Simulation summary

platinum vanadium sulfide PtV2S6 in No. 12; r²SCAN+rVV10; ΔEf -0.77 eV/atom
cubic CoGa(110)/monoclinic Pd7Se2(001); r²SCAN+rVV10; work of separation per unit area 2.54 J/m²; shortest interatomic distance across the interface 2.36 Å; contact potential difference Φ(film) − Φ(substrate) 0.06 eV
Ca3Mg3InGa2 in P-62m; r²SCAN; ωp 3.91 eV; RMS Fermi velocity 5.50 ×10⁵ m/s; λ × ρ0 19.5 ×10⁻¹⁶ Ω m²; smallest principal plasma frequency 2.80 eV; largest principal plasma frequency 5.50 eV; best-axis ρλ 11.1 ×10⁻¹⁶ Ω m²
CdBe3S3Se in No. 25, +3% strain along the [100] axis, no transverse cell relaxation; LDA (remark: without LO-TO splitting); highest-frequency Γ mode without LO–TO splitting 601 cm⁻¹
titanium tantalum boride TiTaB3 in No. 63; r²SCAN; average interband dielectric loss factor ε″ over the 800–2500 nm band 36
Ti5Mo3 in C2/m; r²SCAN+rVV10; G 45 GPa; elastic modulus 122 GPa
ordered Fr3SI0.5Br0.5 in No. 187; HSE12; average volume per atom 56.3 Å3/atom
strontium nickel germanide SrNiGe3 in No. 107, (101) face, outermost layer Sr, subsurface Ge and Ni and, on the other side, outermost layer Ge, subsurface Ge and Ni; r²SCAN; surface energy averaged over both terminations 0.99 J/m²; mean surface stress (fxx + fyy)/2 (tension positive) 1.5 N/m
iron cobalt silicide FeCo2Si3 in No. 19, dilute limit of Cu doping; r²SCAN; copper heat of solution 0.52 eV; Cu solution enthalpy at saturation 0.56 eV; V(cell with one Cu solute) − V(pristine cell) 1.7 Å³; heat of solution at saturation minus that from the element 0.04 eV
yttrium magnesium neptunium oxide YMgNpO6 in No. 163; r²SCAN shifted to the HSE06 gap with spin–orbit coupling; long-wavelength refractive index 2.10; high-frequency dielectric constant 4.40; refractive index at 589 nm 2.19; optical anisotropy Δn in the long-wavelength limit 0.083; optical anisotropy Δn (589 nm) 0.098; optical absorption edge at 1 μm⁻¹ (direct transitions only) 2.73 eV
strontium manganese rhodium germanide SrMnRhGe2 in No. 119; r²SCAN; G 49.7 GPa; elastic modulus 123 GPa; Poisson coefficient 0.24; crystal density 6.74 g/cm³; bulk modulus (K) 77.7 GPa; universal anisotropy 0.28
CeYZn2As2O2 in No. 99; r²SCAN; zz component of the O electric-field-gradient tensor in its principal axis system -1.03 ×10²¹ V/m²; abs(CQ) for O 0.639 MHz; highest zero-field quadrupole resonance frequency of the O nuclei 0.189 MHz
Li3BS3 (lithium orthothioborate) in No. 62, lithium vacancy, Wyckoff 8d, x = 0.17, y = 0.51, z = 0.6; HSE (remark: further charges may be stable); (1-/0) CTL above the VBM 0.74 eV; (1-/0) CTL below the CBM 3.39 eV
ZB indium monophosphide, boron at the phosphorus position; DD-RSH-CAM (remark: further charges may be stable); full width at half maximum of the emission band at 300 K for hole capture at charge -2 0.25 eV
GaTaO2 in Pmma; r²SCAN; crystal density 7.90 g/cm³; formation energy ΔEcp relative to the most competing phases 58 meV/atom; E_coh 6.27 eV/atom; density of states at the Fermi energy 0.12 per eV per atom
BeZnSi2As4 in No. 121; GGA-PBEsol; electron effective mass 0.16 m0
SrSnSi3O9 in No. 188, tin on the silicon site; r²SCAN with HSE06 band edges; (1-/0) CTL above the VBM 4.98 eV; (1-/0) CTL below the CBM 0.75 eV; (2-/1-) CTL above the VBM 5.00 eV; (2-/1-) CTL below the CBM 0.73 eV
CuPSe3 in No. 12; r²SCAN+rVV10 shifted to the HSE06 gap; long-wavelength refractive index 4.17; high-frequency dielectric constant 17.4; optical anisotropy Δn in the long-wavelength limit 2.330; optical anisotropy Δn (589 nm) 1.485; optical absorption edge at 1 μm⁻¹ (direct transitions only) 1.02 eV
LaTa2O5N in No. 7; r²SCAN shifted to the HSE06 gap; long-wavelength refractive index 2.28; high-frequency dielectric constant 5.20; refractive index at 589 nm 2.36; optical anisotropy Δn in the long-wavelength limit 0.176; optical anisotropy Δn (589 nm) 0.220; Vd 20
gamma-tantalum oxide nitride, interstitial hydrogen atom; DD-RSH-CAM; (1-/1+) CTL above the VBM 3.55 eV; (1-/1+) CTL below the CBM 0.32 eV
Cu2CdGeSe2S2 in C2; r²SCAN+rVV10; crystal density 5.26 g/cm³; formation energy ΔEcp relative to the most competing phases 12 meV/atom; E_coh 3.60 eV/atom
Cu2MgSiTe4 in No. 121; r²SCAN and r²SCAN+rVV10; low-frequency dielectric constant 10.7
intermetallic Sc2TaPd9 in No. 123; r²SCAN; net magnetic moment μ 0.00 μB/atom
iron platinum oxide Fe3PtO in No. 221, 120° spin structure; vdW-DF2; net magnetic moment μ 0.00 μB/atom